Computed values

formula  space group  theory  result
rhombohedral Sc4Co2Ni intermetallic  R-3m  r2SCAN meta-GGA  size of the Ni NMR quadrupolar coupling CQ 3.90 MHz; Ni NQR frequency ν_NQR (highest line) 1.98 MHz
Cs2AgP  Cmcm  r²SCAN+rVV10  formation energy relative to the convex hull 0.0 meV per atom; cohesion energy 2.51 eV atom⁻¹; ρ 4.97 g/cm3